DFT results

* Ta2WO6 [P4_2/mnm]: DFT-PBEsol volume of the unit cell (Z = 2) 206.0 Å³
* Ba2ZnAsP [Ima2]: MS1 conventional cell volume 598.7 Å³, number of formula units Z 4